First-principles data

r2SCAN predicts that Na7Be8MnSiO4(AsO4)7 (#5) has a cell volume V (112 atoms) of 1326 Å³. r2SCAN predicts that BiCd2AlCl4 (I41/amd) has a volume of the unit cell (Z = 4) of 1077 Å³ and a volume per atom of 33.66 Å³. r2SCAN predicts that PbAs2O6 (P21/m) has a unit cell volume of 237.1 Å³, a number of atoms in the cell of 18 and a volume per atom of 13.17 Å³. PET-OMAD-S (machine-learned potential) predicts that Cd2Mg3S3Se2 (Imm2) has a cell volume (20 atoms) of 494.5 Å³ and a volume per atom of 24.73 Å³.